First-principles data

We ran MACE-MPA-0 (machine-learned potential) on Ba₃AsO (No. 221) and found that its unit cell volume (5 atoms) is 157.2 Å³.
When CsO (No. 71) is calculated with r2SCAN meta-GGA, the unit cell volume (8 atoms) is 211.4 Å³ and the volume per atom is 26.43 Å³.
When LuAcS3 (Pnma) is calculated with r2SCAN meta-GGA, the unit cell volume (Z = 4) is 509.6 Å³.
When Ga2AlPAs2 (P3m1) is calculated with ωB97X, the unit cell volume is 131.5 Å³ and the number of formula units Z is 1.
We ran r2SCAN+rVV10 on YSbO₂I₂ (No. 8) and found that its unit cell volume is 288.2 Å³, its number of atoms in the cell is 12 and its volume per atom is 24.02 Å³.
When MnIr₇ (No. 225) is calculated with optB86b-vdW (remark: not the ground state), the unit cell volume is 451.2 Å³, the number of atoms in the cell is 32 and the volume per atom is 14.10 Å³.
When Pd₂BiTe (No. 187) is calculated with r2SCAN meta-GGA, the unit cell volume (Z = 1) is 88.76 Å³.
When MoSi2-type AlAu₂ is calculated with CHGNet 0.3.0 (machine-learned potential), the unit cell volume (Z = 2) is 103.5 Å³ and the volume per atom is 17.25 Å³.
We ran DFT (PBEsol) on Ba₃Ag₇In₂ (No. 166) and found that its unit cell volume (hexagonal axes, 36 atoms) is 872.8 Å³.
We ran DFT (PBEsol) on CsK₂CuSi₄ (No. 40) and found that its unit cell volume is 983.7 Å³, its number of formula units Z is 4 and its volume per atom is 30.74 Å³.
We ran DFT (PBE) on Cu₂InScO₄ (No. 164) and found that its unit cell volume (Z = 1) is 108.9 Å³ and its volume per atom is 13.61 Å³.
When SnGe (No. 166) is calculated with PET-OMat-S (machine-learned potential), the unit cell volume (hexagonal axes) is 360.5 Å³, the number of formula units Z is 6 and the volume per atom is 30.04 Å³.
We ran r2SCAN0 on BaHf₇AsO₁₆ (No. 1) and found that its unit cell volume is 319.0 Å³ and its number of formula units Z is 1.
When AlMo₄ (No. 87) is calculated with r2SCAN+SOC, the unit cell volume is 154.3 Å³, the number of formula units Z is 2 and the volume per atom is 15.43 Å³.
When rock salt ZnO (No. 225) is calculated with PBE+D3(BJ), the unit cell volume (Z = 4) is 78.97 Å³.
We ran DFT (PBE) on TaReSi (Ima2) and found that its unit cell volume is 544.3 Å³, its number of formula units Z is 12 and its volume per atom is 15.12 Å³.
We ran DFT (PBEsol) on WRh3 (I4/mmm) and found that its unit cell volume (Z = 4) is 222.6 Å³.
When lonsdaleite Si is calculated with DFT (PBE), the unit cell volume is 81.71 Å³ and the number of atoms in the cell is 4.
When Mo₃RuCo₂Si₃ (No. 156) is calculated with PET-OMat-S (machine-learned potential), the unit cell volume (9 atoms) is 135.6 Å³ and the volume per atom is 15.07 Å³.
We ran PET-MAD-S 1.6 (machine-learned potential) on GaSe (P63/mmc) and found that its unit cell volume is 82.66 Å³, its number of atoms in the cell is 4 and its volume per atom is 20.67 Å³.
When delafossite PtCoO₂ is calculated with PET-MAD-S 1.6 (machine-learned potential), the unit cell volume (hexagonal axes) is 122.3 Å³, the number of formula units Z is 3 and the volume per atom is 10.19 Å³.
We ran MACE-MPA-0 (machine-learned potential) on alpha-quartz SiO₂ (No. 154) and found that its unit cell volume is 120.4 Å³ and its number of formula units Z is 3.
When Cu7Pb (Fm-3m) is calculated with DFT (PBEsol), the unit cell volume (32 atoms) is 421.2 Å³ and the volume per atom is 13.16 Å³.
We ran r2SCAN meta-GGA on Pd6Cu2Zn (Fmmm) and found that its unit cell volume (Z = 4) is 502.2 Å³.
We ran r2SCAN+rVV10 on KICl₂ (No. 205) and found that its unit cell volume (16 atoms) is 511.7 Å³.
When Sr2NbTiO6 (P4/mmm) is calculated with DFT (PBEsol), the unit cell volume is 124.3 Å³ and the number of formula units Z is 1.
When Ca₂Rh₂SnSiN₂ (No. 11) is calculated with r2SCAN+D3(BJ), the unit cell volume is 272.2 Å³, the number of formula units Z is 2 and the volume per atom is 17.01 Å³.
We ran HSE12 on La₅PbSiO₁₂ (No. 5) and found that its unit cell volume is 578.9 Å³, its number of atoms in the cell is 38 and its volume per atom is 15.24 Å³.
When Al3GaTe2SeS (P3m1) is calculated with PBE+D3(BJ), the unit cell volume is 211.9 Å³ and the number of formula units Z is 1.
We ran MACE-MPA-0 (machine-learned potential) on Cd₂Zn₃SSe₄ (No. 8) and found that its unit cell volume (20 atoms) is 507.4 Å³.
When CsBaSb (No. 62) is calculated with r2SCAN+rVV10, the unit cell volume is 566.8 Å³, the number of atoms in the cell is 12 and the volume per atom is 47.23 Å³.
When ScPb₂BiO₆ (No. 44) is calculated with DFT (PBE), the unit cell volume is 301.5 Å³, the number of formula units Z is 2 and the volume per atom is 15.08 Å³.